DFT results

* P63mc GaN(10-10) on P3221 SiO2(10-10): r2SCAN+rVV10 with HSE06 band edges E_v(film) - E_v(substrate) 1.84 eV, E_c(film) - E_c(substrate) -2.82 eV [expt.: the interface of GaN with SiO2: conduction band offset 3.6 eV (SiO2's edge is the higher, MBE film, in situ XPS/UPS); the interface of SiO2 with GaN (2H): valence band offset 2 eV (GaN's edge is the higher, (0001) face)]
* SrNb₂O₆(010)/YNiSb(110) junction: r2SCAN+rVV10 with HSE06 band edges E_v(film) - E_v(substrate) -4.02 eV, E_c(film) - E_c(substrate) 0.0889 eV
* CuInSe₂(101)/CdSiAs₂(101) junction: r2SCAN+rVV10 with dielectric-dependent hybrid r2SCAN band edges (remark: this method missed its lab check) E_v(film) - E_v(substrate) -0.37 eV, E_c(film) - E_c(substrate) -1.14 eV
* I4/mmm Ba4As2O(001) on F-43m AlSb(110): r2SCAN+rVV10 with HSE06 band edges E_v(film) - E_v(substrate) -0.321 eV, E_c(film) - E_c(substrate) -0.743 eV
* P-43m Cu3VS4(110) on P3221 SiO2(10-10): r2SCAN+rVV10 with HSE06 band edges E_v(film) - E_v(substrate) 2.94 eV, E_c(film) - E_c(substrate) -2.93 eV
* I-42d CdSnAs2(100) on P-4m2 AlInAs2(001) [zincblende (100)], fit 4: DFT-HSE06 (remark: not checked against measurements) E_v(film) - E_v(substrate) 0.21 eV, E_c(film) - E_c(substrate) -1.01 eV
* BeSe(111)A/Cu₂CdSiS₄(010) junction: r2SCAN+rVV10 with HSE06 band edges E_v(film) - E_v(substrate) 0.41 eV, E_c(film) - E_c(substrate) 1.38 eV
* ScAl₃N₄(010) [wurtzite (11-20)]/SiGe(110) junction: r2SCAN+rVV10 with HSE06 band edges E_v(film) - E_v(substrate) -2.81 eV, E_c(film) - E_c(substrate) 1.22 eV
* Pnma CaTiO3(100) on F-43m CdSe(110): r2SCAN+rVV10 with HSE06 band edges E_v(film) - E_v(substrate) -2.15 eV, E_c(film) - E_c(substrate) 0.38 eV
* R-3m Sr2NBr(10-14) on Pnma Sb2Se3(101): r2SCAN+rVV10 with HSE06 band edges E_v(film) - E_v(substrate) -1.07 eV, E_c(film) - E_c(substrate) 0.47 eV
* AgGaS₂(101)/SrS₂(112) junction: r2SCAN+rVV10 with HSE06 band edges E_v(film) - E_v(substrate) -0.54 eV, E_c(film) - E_c(substrate) -0.65 eV
* InGaSb₂(001) [zincblende (100)]/CuInTe₂(001) junction, fit 3: DFT-HSE06 (remark: not checked against measurements) E_v(film) - E_v(substrate) 0.08 eV, E_c(film) - E_c(substrate) -0.64 eV
* LiBr(100)/Sb₂S₃(100) junction: r2SCAN+rVV10 with HSE06 band edges E_v(film) - E_v(substrate) -1.13 eV, E_c(film) - E_c(substrate) 3.22 eV
* YTaO₄(001)/4H SiC(112̄0) junction: r2SCAN+rVV10 with HSE06 band edges E_v(film) - E_v(substrate) -2.80 eV, E_c(film) - E_c(substrate) -0.309 eV
* SrTiN₂(001)/InP(100) junction: r2SCAN+rVV10 with HSE06 band edges E_v(film) - E_v(substrate) 0.93 eV, E_c(film) - E_c(substrate) 1.47 eV
* SrZnF₄(001)/CaWO₄(001) junction: r2SCAN+rVV10 with HSE06 band edges E_v(film) - E_v(substrate) -1.65 eV, E_c(film) - E_c(substrate) 0.429 eV